Calculated properties

BeCdGe2P4 (I-4) by DFT-LDA => direction-averaged hole mass m_h (harmonic mean) 0.223 m₀
Cl6 Cr1 Cs1 Pu1 (C2) by r²SCAN+U => magnitude of C_Q(Cr) 23.0 MHz, highest zero-field quadrupole resonance frequency of the Cr nuclei 11.5 MHz
Sc3InO6 (Cmc21) by r2SCAN meta-GGA => volume 11.6 Å³ per atom
O7 Os1 Sm3 (Cmcm) by r²SCAN shifted to the HSE06 gap => n (E ∥ a, λ = 589 nm) 2.26, index of refraction for b-polarized light (589 nm) 2.29, n_c(589 nm) 2.48
As2 Mg1 (I4₁22), n-type conduction by r²SCAN with spin–orbit coupling => thermopower S with 1e+18 carriers/cm³ at 900 K -501 uV/K, thermopower S with 1e+19 carriers/cm³ at 900 K -317 uV/K, thermopower S with 1e+20 carriers/cm³ at 900 K -193 uV/K
Ba2 Cu1 Ir1 (Amm2) by r2SCAN meta-GGA => plasma frequency ω_p 1.60 eV, rms Fermi velocity ⟨v_F²⟩^(1/2) 3.82 ×10⁵ m/s, ρ_0 × λ 81.1 ×10⁻¹⁶ Ω m², min. plasma freq. 1.06 eV, maximum plasma energy ħω_p 2.24 eV, ρλ along the most favorable axis 45.4 ×10⁻¹⁶ Ω m²
Ca1 Ni1 Zn1 (C2/m) by r2SCAN meta-GGA => absorption cross section per unit volume of a small sphere in water from 400 to 700 nm 23 μm²/μm³, absorption cross section per unit volume of a small sphere in water from 700 to 1350 nm 6.9 μm²/μm³
Co2 Ga1 Ge1 Sr2 (P4mm) by PBEsol+DMFT => max. long-lived d moment (PM state) 0.156 μB, max. instantaneous d moment 1.398 μB, QP mass enhancement 1.203
Pt1 Te5 (Cmmm) by r²SCAN+rVV10 => absorption cross section per unit volume of a small sphere in water from 400 to 700 nm 13 μm²/μm³, absorption cross section per unit volume of a small sphere in water from 700 to 1350 nm 1.9 μm²/μm³
Rb1 Se2 Sm1 (R3̄m), holes by HSE06 hybrid DFT => maximum S²σ/τ at 300 K 10 ×10¹⁰ W/(m K² s), maximum S²σ/τ at 600 K 23 ×10¹⁰ W/(m K² s), maximum S²σ/τ at 900 K 40 ×10¹⁰ W/(m K² s)
Cr1 Cs1 Cu1 Se2 Te1 (P2₁/m) by r²SCAN+rVV10 => magnetization M 0.45 μB per atom
Au5AgGa (P4/mmm), Al substituting for Ga, 1 in 4 by HSE06 hybrid DFT (remark: doubtful: it includes the strain energy of another functional's geometry) => energy of substitution -0.55 eV
Ge1 Pb5 Sn2 (Cmm2) by DFT-LDA (remark: without LO-TO splitting) => highest optical phonon frequency at Γ 192 cm^-1
Nb2 Sc1 Zn6 (P6/mmm) by r2SCAN meta-GGA => NN Zn–Zn separation 2.42 Å, distance between the nearest niobium and zinc atoms 2.87 Å, distance between the nearest scandium and zinc atoms 2.90 Å
As1 Ir1 S4 (C2/m) by r²SCAN with spin–orbit coupling (remark: The undoped crystal's own electrons and holes change the coefficient by 10 μV/K or more up to 10¹⁹ per cm³ at 600 K and up to 10²⁰ at 900 K, and the second set's often at heavier doping and lower temperature too. Those values, of which some even have their sign reversed, hang on the gap, and on giving electrons and holes the same relaxation time. r2SCAN usually makes a gap too narrow. HSE06 gives these bands a gap of 0.91 eV) => Seebeck coeff. (intrinsic, 3rd most conductive direction, 600 K) 21 uV/K, Seebeck coeff. (intrinsic, 3rd most conductive direction, 900 K) 29 uV/K
As4 Cu2 Mg2 Sr3 (P3̄m1), strontium vacancy defect, Wyckoff position 2c at (0, 0, 0.27), growth conditions giving the defect its lowest formation energy by r²SCAN with HSE06 band edges => formation energy at the VBM for charge state 0 1.54 eV, formation energy at the VBM for charge state -1 1.55 eV, formation energy at the VBM for charge state -2 1.62 eV